Simulation summary

Formula; Theory; Work of separation [J/m²]; Shortest distance across [Å]; Contact potential [eV]
TiB2(10-11) (P6/mmm)/TiAl(110) (P4/mmm) junction; r²SCAN+rVV10; 3.75; 2.15; 0.42